{"formula": "LiPaCSe", "sg": "R-3m", "xc": "r²SCAN", "field gradient Vzz (Li) [×10²¹ V/m²]": 0.035, "field gradient's asymmetry (Li)": 0.00, "quadrupole coupling size (Li) [MHz]": 0.034, "highest NQR line (Li) [MHz]": 0.017, "field gradient Vzz (C) [×10²¹ V/m²]": -0.23, "field gradient's asymmetry (C)": 0.00}
{"formula": "CoIn3Y4", "sg": "P4/mmm, no. 123", "xc": "r²SCAN", "field gradient Vzz (Co) [×10²¹ V/m²]": 2.85, "field gradient's asymmetry (Co)": 0.00, "quadrupole coupling size (Co) [MHz]": 29.0, "highest NQR line (Co) [MHz]": 6.21}
{"formula": "Ag3MgZn3", "sg": "P6_3/m, no. 176", "xc": "r²SCAN", "field gradient Vzz (Mg) [×10²¹ V/m²]": -0.27, "field gradient's asymmetry (Mg)": 0.00, "quadrupole coupling size (Mg) [MHz]": 1.30, "highest NQR line (Mg) [MHz]": 0.391, "field gradient Vzz (Ag) [×10²¹ V/m²]": 2.81, "field gradient's asymmetry (Ag)": 0.96}
{"formula": "AuCuHfTi", "sg": "P4mm, no. 99", "xc": "r²SCAN", "field gradient Vzz (Hf) [×10²¹ V/m²]": 10.6, "field gradient's asymmetry (Hf)": 0.00, "quadrupole coupling size (Hf) [MHz]": 866, "highest NQR line (Hf) [MHz]": 186, "field gradient Vzz (Ti) [×10²¹ V/m²]": 2.36, "field gradient's asymmetry (Ti)": 0.00}